At the r²SCAN level, the Ca-Pd-Al compound Ca8Pd2Al [No. 12] shows an Al quadrupolar coupling magnitude of 1.43 MHz and a highest nuclear quadrupole resonance frequency of aluminum of 0.397 MHz.
At the r²SCAN level, MgTi2CrIr2Al2 [No. 115] shows an average Bader volume per Mg atom of 5.2 Å3, an average Bader volume per Ti atom of 9.9 Å3, an average Bader volume per Cr atom of 13.2 Å3, an average Bader volume per Ir atom of 31.3 Å3 and an average Bader volume per Al atom of 7.6 Å3.